{"compound": "MnCrNbO6", "space_group": "P42nm", "method": "r2SCAN+U and HSE06", "maximum longitudinal piezoelectric modulus e [C/m²]": 0.39, "effective d_33 along the optimum direction [pC/N]": 1.6, "maximum shear piezoelectric charge constant [pC/N]": 3.9, "abs(d_h) [pC/N]": 0.3, "max. longitudinal piezo voltage constant g [mV m/N]": 7.2, "highest thickness coupling coefficient k_t² [%]": 0.2}
{"compound": "Ag2ScInS4", "space_group": "I-4", "method": "r²SCAN", "maximum longitudinal piezoelectric modulus e [C/m²]": 0.29, "effective d_33 along the optimum direction [pC/N]": 9.0, "maximum shear piezoelectric charge constant [pC/N]": 17.5, "abs(d_h) [pC/N]": 0.0, "max. longitudinal piezo voltage constant g [mV m/N]": 106, "highest thickness coupling coefficient k_t² [%]": 1.2}
{"compound": "La3AuSnS7", "space_group": "P63", "method": "r²SCAN", "maximum longitudinal piezoelectric modulus e [C/m²]": 0.97, "effective d_33 along the optimum direction [pC/N]": 22.7, "maximum shear piezoelectric charge constant [pC/N]": 26.0, "abs(d_h) [pC/N]": 3.0, "max. longitudinal piezo voltage constant g [mV m/N]": 117, "highest thickness coupling coefficient k_t² [%]": 6.4}
{"compound": "KBa2P5O15", "space_group": "Pc", "method": "r²SCAN", "maximum longitudinal piezoelectric modulus e [C/m²]": 0.32, "abs(d_h) [pC/N]": 2.9, "highest transverse thin-film piezoelectric coefficient e_31,f [C/m²]": 0.36}
{"compound": "CdAl4Sb4S", "space_group": "R3m", "method": "r2SCAN+rVV10 and r2SCAN", "maximum longitudinal piezoelectric modulus e [C/m²]": 0.13, "effective d_33 along the optimum direction [pC/N]": 0.8, "maximum shear piezoelectric charge constant [pC/N]": 1.4, "abs(d_h) [pC/N]": 2.0, "max. longitudinal piezo voltage constant g [mV m/N]": 7.8, "highest thickness coupling coefficient k_t² [%]": 0.1}
{"compound": "HgBeSe2", "space_group": "I-42d", "method": "r²SCAN", "maximum longitudinal piezoelectric modulus e [C/m²]": 0.15, "effective d_33 along the optimum direction [pC/N]": 2.0, "maximum shear piezoelectric charge constant [pC/N]": 6.2, "abs(d_h) [pC/N]": 0.0, "max. longitudinal piezo voltage constant g [mV m/N]": 14.8, "highest thickness coupling coefficient k_t² [%]": 0.1}
{"compound": "Au2O(SeO3)2", "space_group": "Pba2", "method": "r2SCAN+rVV10 and r2SCAN", "maximum longitudinal piezoelectric modulus e [C/m²]": 0.45, "effective d_33 along the optimum direction [pC/N]": 11.3, "maximum shear piezoelectric charge constant [pC/N]": 18.2, "abs(d_h) [pC/N]": 8.3, "max. longitudinal piezo voltage constant g [mV m/N]": 262, "highest thickness coupling coefficient k_t² [%]": 9.8}